formula & symmetry & case & functional & relative coherence contribution to the lattice thermal conductivity at 300 K (BTE, machine-learned potential) [%] & relative contribution of four-phonon processes to the scattering of heat-carrying modes at 300 K, from the Boltzmann transport equation with a machine-learned potential [%] & phonon mean free path at which the normalized cumulative κ$_L$ reaches 0.5 (BTE with an MLFF, T = 300 K) [nm] \\
\hline
tetragonal strontium thiogallate (SrGa$_2$S$_4$) & #97 & temperature: 300 & Boltzmann equation in PET-MAD, on a structure that the potential relaxed and DFT didn't & 5 & 9 & 20.0 \\
Cs3BiS4 & R3c & temperature: 300 & Boltzmann equation in PET-MAD, on a structure that the potential relaxed and DFT didn't & 37 & 12 & 3.0 \\
orthorhombic Ba$_3$GeS & #62 & temperature: 300 & Boltzmann equation in PET-MAD, on a structure that the potential relaxed and DFT didn't & 24 & 10 & 6.4 \\
monoclinic Cs$_2$RbSbO$_3$ & #4 & temperature: 300 & Boltzmann equation in PET-MAD, on a structure that the potential relaxed and DFT didn't & 38 & 17 & 13.6 \\
CeMgAsN & P4/nmm & temperature: 300 & Boltzmann equation in PET-OMat, on a structure that the potential relaxed and DFT didn't & 2 & 6 & 25.2 \\
hexagonal ErInO$_3$ & - & temperature: 300 & Boltzmann equation in PET-OMat, on a structure that the potential relaxed and DFT didn't & 6 & 4 & 65.8 \\
tetragonal ZnGa$_2$TiN$_4$ & #82 & temperature: 300 & Boltzmann equation in PET-MAD, on a structure that the potential relaxed and DFT didn't & 0.0 & 4 & 258.8 \\
cubic KLaSe$_2$ & #227 & temperature: 300 & Boltzmann equation in PET-MAD, on a structure that the potential relaxed and DFT didn't & 11 & 8 & 21.6 \\